derived from Eliashberg theory (on r²SCAN's linear response, with PBEsol's spin-orbit correction) gives La₄ThSbTe₄ (I4/m, #87) (spin-orbit: if heavy) a J_d (clean limit) of 1.44 MA/cm².